Crystal & Symmetry & Method & Result \\
\hline
silver subfluoride (Ag2F) & P-3m1 & r²SCAN & number of electrons in occupied 4d states per Ag atom 9.9; centroid of the occupied Ag 4d PDOS (E$_{F}$ = 0) -3.91 eV; number of electrons in occupied 2p states per F atom 5.7; centroid of the occupied F 2p PDOS (E$_{F}$ = 0) -5.01 eV \\
cubic Am$_{2}$Ta$_{2}$O$_{7}$ & #227 & r²SCAN & number of electrons in occupied 6d states per Am atom 1.0; centroid of the occupied Am 6d PDOS (E$_{F}$ = 0) -6.28 eV; number of electrons in occupied 5f states per Am atom 6.7; centroid of the occupied Am 5f PDOS (E$_{F}$ = 0) -0.78 eV; number of electrons in occupied 5d states per Ta atom 2.4; centroid of the occupied Ta 5d PDOS (E$_{F}$ = 0) -7.52 eV \\
Pb6WO6(BO3)2 & Cmcm & r²SCAN+rVV10 & number of electrons in occupied 2p states per B atom 1.0; centroid of the occupied B 2p PDOS (E$_{VBM}$ = 0) -5.13 eV; number of electrons in occupied 2p states per O atom 4.9; centroid of the occupied O 2p PDOS (E$_{VBM}$ = 0) -3.33 eV \\
tetragonal Ta$_{3}$Sb & #123 & r²SCAN & number of electrons in occupied 5d states per Ta atom 4.1; centroid of the occupied Ta 5d PDOS (E$_{F}$ = 0) -2.46 eV; number of electrons in occupied 5s states per Sb atom 1.4; centroid of the occupied Sb 5s PDOS (E$_{F}$ = 0) -11.11 eV; number of electrons in occupied 5p states per Sb atom 3.4; centroid of the occupied Sb 5p PDOS (E$_{F}$ = 0) -4.70 eV \\
monoclinic NaTlCeS$_{3}$ & #11 & r²SCAN+rVV10 & number of electrons in occupied 3p states per S atom 4.6; centroid of the occupied S 3p PDOS (E$_{VBM}$ = 0) -1.85 eV \\
monoclinic Rb$_{2}$Sn$_{2}$S$_{5}$ & #15 & r²SCAN+rVV10 & number of electrons in occupied 4p states per Rb atom 6.0; centroid of the occupied Rb 4p PDOS (E$_{VBM}$ = 0) -9.77 eV; number of electrons in occupied 5s states per Sn atom 1.2; centroid of the occupied Sn 5s PDOS (E$_{VBM}$ = 0) -7.62 eV; number of electrons in occupied 5p states per Sn atom 2.0; number of electrons in occupied 3p states per S atom 4.8 \\
orthorhombic CaY$_{3}$Se$_{4}$ & #65 & r²SCAN & number of electrons in occupied 4d states per Y atom 2.2; number of electrons in occupied 4p states per Se atom 4.8; centroid of the occupied Se 4p PDOS (E$_{F}$ = 0) -5.13 eV \\
monoclinic CsTl$_{2}$NbBr$_{8}$ & #10 & r²SCAN+rVV10 & number of electrons in occupied 4p states per Br atom 5.3; centroid of the occupied Br 4p PDOS (E$_{VBM}$ = 0) -2.34 eV \\
tetragonal Rb$_{2}$LaNb$_{2}$O$_{7}$Cl & #123 & r²SCAN & number of electrons in occupied 4p states per Rb atom 6.0; centroid of the occupied Rb 4p PDOS (E$_{VBM}$ = 0) -8.98 eV; number of electrons in occupied 5d states per La atom 1.1; centroid of the occupied La 5d PDOS (E$_{VBM}$ = 0) -2.75 eV; number of electrons in occupied 4f states per La atom 0.2; centroid of the occupied La 4f PDOS (E$_{VBM}$ = 0) -1.66 eV \\
tetragonal Ca$_{2}$TiNi$_{3}$As$_{4}$ & #115 & r²SCAN & number of electrons in occupied 4p states per As atom 4.0; centroid of the occupied As 4p PDOS (E$_{F}$ = 0) -4.07 eV \\
rhombohedral K$_{8}$OI$_{3}$Br$_{3}$ & #166 & r²SCAN+rVV10 & number of electrons in occupied 4p states per Br atom 5.8; centroid of the occupied Br 4p PDOS (E$_{VBM}$ = 0) -3.00 eV \\
Na3BaAs2 & Immm & r²SCAN+rVV10 & number of electrons in occupied 5p states per Ba atom 6.0; centroid of the occupied Ba 5p PDOS (E$_{VBM}$ = 0) -13.46 eV; number of electrons in occupied 4s states per As atom 1.8; centroid of the occupied As 4s PDOS (E$_{VBM}$ = 0) -9.31 eV; number of electrons in occupied 4p states per As atom 4.6; centroid of the occupied As 4p PDOS (E$_{VBM}$ = 0) -1.29 eV \\
rhombohedral K$_{3}$Na$_{3}$GeI$_{8}$ & #166 & r²SCAN+rVV10 & number of electrons in occupied 3p states per K atom 6.0; centroid of the occupied K 3p PDOS (E$_{VBM}$ = 0) -12.96 eV; number of electrons in occupied 4s states per Ge atom 2.0; centroid of the occupied Ge 4s PDOS (E$_{VBM}$ = 0) -6.17 eV; number of electrons in occupied 4p states per Ge atom 1.8; number of electrons in occupied 5p states per I atom 5.6 \\
RhPtGa2 & P4/mmm & r²SCAN & number of electrons in occupied 4p states per Ga atom 2.1; centroid of the occupied Ga 4p PDOS (E$_{F}$ = 0) -5.16 eV \\
monoclinic C$_{19}$H$_{16}$AuClN$_{2}$ & #9 & r²SCAN+rVV10 & number of electrons in occupied 2p states per N atom 3.0; centroid of the occupied N 2p PDOS (E$_{VBM}$ = 0) -5.97 eV; number of electrons in occupied 1s states per H atom 0.7; centroid of the occupied H 1s PDOS (E$_{VBM}$ = 0) -5.85 eV; number of electrons in occupied 5d states per Au atom 9.5; centroid of the occupied Au 5d PDOS (E$_{VBM}$ = 0) -2.08 eV \\
tetragonal ScNi$_{2}$Ir & #123 & r²SCAN & number of electrons in occupied 3d states per Sc atom 2.0; centroid of the occupied Sc 3d PDOS (E$_{F}$ = 0) -2.66 eV; number of electrons in occupied 3d states per Ni atom 8.8; centroid of the occupied Ni 3d PDOS (E$_{F}$ = 0) -1.87 eV; number of electrons in occupied 5d states per Ir atom 8.1; centroid of the occupied Ir 5d PDOS (E$_{F}$ = 0) -2.75 eV \\
monoclinic MnP$_{4}$O$_{12}$ & #15 & r²SCAN+U & number of electrons in occupied 3d states per Mn atom 4.7; centroid of the occupied Mn 3d PDOS (E$_{VBM}$ = 0) -5.23 eV; number of electrons in occupied 3p states per P atom 1.1; centroid of the occupied P 3p PDOS (E$_{VBM}$ = 0) -6.58 eV; number of electrons in occupied 2p states per O atom 5.0; centroid of the occupied O 2p PDOS (E$_{VBM}$ = 0) -3.89 eV \\
tetragonal CaFeIrSi$_{2}$ & #119 & r²SCAN & number of electrons in occupied 3d states per Fe atom 6.9; centroid of the occupied Fe 3d PDOS (E$_{F}$ = 0) -2.37 eV; number of electrons in occupied 5d states per Ir atom 8.2; centroid of the occupied Ir 5d PDOS (E$_{F}$ = 0) -3.56 eV; number of electrons in occupied 3p states per Si atom 3.2; centroid of the occupied Si 3p PDOS (E$_{F}$ = 0) -3.72 eV \\
hexagonal MnGaAm$_{3}$S$_{7}$ & #173 & r²SCAN & number of electrons in occupied 5f states per Am atom 6.4; centroid of the occupied Am 5f PDOS (E$_{F}$ = 0) -0.84 eV; number of electrons in occupied 3p states per S atom 4.6; centroid of the occupied S 3p PDOS (E$_{F}$ = 0) -2.90 eV \\
tetragonal InSe & #139 & r²SCAN & number of electrons in occupied 5s states per In atom 1.2; centroid of the occupied In 5s PDOS (E$_{F}$ = 0) -5.29 eV; number of electrons in occupied 5p states per In atom 1.6; number of electrons in occupied 4p states per Se atom 4.5; centroid of the occupied Se 4p PDOS (E$_{F}$ = 0) -2.86 eV \\
rhombohedral Ba$_{6}$PtCuAu$_{2}$ & #146 & r²SCAN & number of electrons in occupied 5p states per Ba atom 6.0; centroid of the occupied Ba 5p PDOS (E$_{F}$ = 0) -14.34 eV; number of electrons in occupied 5d states per Pt atom 9.5; centroid of the occupied Pt 5d PDOS (E$_{F}$ = 0) -2.95 eV; number of electrons in occupied 3d states per Cu atom 9.9; centroid of the occupied Cu 3d PDOS (E$_{F}$ = 0) -2.76 eV \\
rhombohedral K$_{6}$Be$_{4}$O(CO$_{3}$)$_{6}$ & #148 & r²SCAN & number of electrons in occupied 3p states per K atom 6.0; centroid of the occupied K 3p PDOS (E$_{VBM}$ = 0) -11.34 eV; number of electrons in occupied 2p states per C atom 1.4; centroid of the occupied C 2p PDOS (E$_{VBM}$ = 0) -5.55 eV; number of electrons in occupied 2p states per O atom 4.8; centroid of the occupied O 2p PDOS (E$_{VBM}$ = 0) -2.79 eV \\
monoclinic C$_{10}$H$_{10}$N$_{2}$O$_{4}$ & #14 & r²SCAN+rVV10 & number of electrons in occupied 2p states per C atom 2.5; centroid of the occupied C 2p PDOS (E$_{VBM}$ = 0) -3.99 eV; number of electrons in occupied 1s states per H atom 0.7; centroid of the occupied H 1s PDOS (E$_{VBM}$ = 0) -3.62 eV; number of electrons in occupied 2p states per O atom 4.4; centroid of the occupied O 2p PDOS (E$_{VBM}$ = 0) -3.03 eV \\
Ca2Al7 & R-3m & r²SCAN & number of electrons in occupied 3p states per Al atom 2.4; centroid of the occupied Al 3p PDOS (E$_{F}$ = 0) -3.50 eV \\
tetragonal Sr$_{8}$P$_{5}$I & #82 & r²SCAN+rVV10 & number of electrons in occupied 3p states per P atom 5.0; centroid of the occupied P 3p PDOS (E$_{VBM}$ = 0) -0.98 eV; number of electrons in occupied 5p states per I atom 5.6; centroid of the occupied I 5p PDOS (E$_{VBM}$ = 0) -4.67 eV \\
orthorhombic Y$_{4}$CoTe & #62 & r²SCAN & number of electrons in occupied 5p states per Te atom 4.4; centroid of the occupied Te 5p PDOS (E$_{F}$ = 0) -4.29 eV \\
Tl2Zr2S5 & C2/c & r²SCAN+rVV10 & number of electrons in occupied 6s states per Tl atom 1.9; centroid of the occupied Tl 6s PDOS (E$_{VBM}$ = 0) -3.86 eV; number of electrons in occupied 6p states per Tl atom 0.9; number of electrons in occupied 4d states per Zr atom 2.6; number of electrons in occupied 3p states per S atom 4.6; centroid of the occupied S 3p PDOS (E$_{VBM}$ = 0) -2.13 eV \\
tetragonal Hf$_{2}$Pd$_{2}$Au$_{2}$InAl & #115 & r²SCAN & number of electrons in occupied 5s states per In atom 1.1; centroid of the occupied In 5s PDOS (E$_{F}$ = 0) -6.66 eV; number of electrons in occupied 5p states per In atom 2.6; centroid of the occupied In 5p PDOS (E$_{F}$ = 0) -3.50 eV; number of electrons in occupied 3p states per Al atom 2.5; centroid of the occupied Al 3p PDOS (E$_{F}$ = 0) -3.61 eV \\
Fe5Sn(PO4)6 & R3 & r²SCAN+U & number of electrons in occupied 3p states per P atom 1.0; centroid of the occupied P 3p PDOS (E$_{VBM}$ = 0) -6.25 eV; number of electrons in occupied 2p states per O atom 5.1; centroid of the occupied O 2p PDOS (E$_{VBM}$ = 0) -4.04 eV \\
V6GaAl & Pm-3 & r²SCAN & number of electrons in occupied 3d states per V atom 4.0; centroid of the occupied V 3d PDOS (E$_{F}$ = 0) -1.49 eV; number of electrons in occupied 4s states per Ga atom 1.2; centroid of the occupied Ga 4s PDOS (E$_{F}$ = 0) -7.25 eV; number of electrons in occupied 4p states per Ga atom 2.8; centroid of the occupied Ga 4p PDOS (E$_{F}$ = 0) -2.81 eV \\
orthorhombic CeCoOs & #74 & r²SCAN & number of electrons in occupied 5d states per Os atom 6.9; centroid of the occupied Os 5d PDOS (E$_{F}$ = 0) -2.88 eV \\
orthorhombic Fe$_{5}$Ga$_{2}$B$_{2}$ & #64 & r²SCAN & number of electrons in occupied 3d states per Fe atom 6.8; centroid of the occupied Fe 3d PDOS (E$_{F}$ = 0) -2.80 eV; number of electrons in occupied 4s states per Ga atom 1.2; centroid of the occupied Ga 4s PDOS (E$_{F}$ = 0) -7.16 eV; number of electrons in occupied 4p states per Ga atom 2.4; centroid of the occupied Ga 4p PDOS (E$_{F}$ = 0) -3.92 eV \\